{"compound": "Sb2TeSe2(0001) on a NaErS2(0001) substrate", "method": "r2SCAN+rVV10 with HSE06 band edges", "remark": "4f levels left out", "conduction-band edge of Sb2TeSe2 above that of NaErS2 [eV]": -3.04}